Simulation summary

| Formula | Space group | Theory | Remark | ΔE_mix vs. I41md Ga2S2Te and I41md Ga2S2Se [meV/atom] |
|---|---|---|---|---|
| Ga4S4TeSe | Imm2 | HISS+SOC | doubtful: it includes the strain energy of another functional's geometry | 1.682 |